Computed values

1. Hf15Ru (Pm-3m): r²SCAN unit cell volume (Z = 1) 343.3 Å³
2. CaCuOSe (Cmcm): WC unit cell volume (16 atoms) 256.1 Å³
3. Ta₆NiPt (Pm-3): PET-OMat-S (machine-learned potential) unit cell volume (Z = 1) 135.8 Å³
4. L12 TiPd₃: r²SCAN unit cell volume (4 atoms) 58.99 Å³, volume per atom 14.75 Å³
5. Ba2ZrPbO6 (I4/m): GGA-PBEsol unit cell volume 299.9 Å³, number of formula units Z 2
6. Pt (Fm-3m): GGA-PBEsol unit cell volume (4 atoms) 60.06 Å³
7. Hf₄GaSi (I422): OFR2 unit cell volume 224.0 Å³, number of atoms in the cell 12
8. ZrWMnOs (I-4m2): PET-OMat-S (machine-learned potential) unit cell volume (Z = 2) 125.1 Å³
9. TiSiC₂ (R3m): AM05 unit cell volume (hexagonal axes, 12 atoms) 139.1 Å³
10. Y₄Hf₃ZrBi₄ (C2/m): HISS unit cell volume (24 atoms) 626.5 Å³, volume per atom 26.10 Å³
11. ZrNiSi₄ (R-3m): r²SCAN unit cell volume (hexagonal axes) 281.1 Å³, number of atoms in the cell 18
12. InAlSb₂ (P-4m2): GGA-PBE unit cell volume 133.3 Å³, number of atoms in the cell 4
13. Ti9Sn2Si2C6 (R-3m): r²SCAN unit cell volume (hexagonal axes, 57 atoms) 767.2 Å³, volume per atom 13.46 Å³
14. NaB₃O₅ (Pna2₁): r2SCAN+rVV10 unit cell volume 344.9 Å³, number of atoms in the cell 36
15. Hf₂ZnC (P6₃/mmc): r²SCAN unit cell volume (Z = 2) 130.3 Å³
16. Cs₂In₂Cl₅ (Imma): r2SCAN+rVV10 unit cell volume (Z = 4) 1238 Å³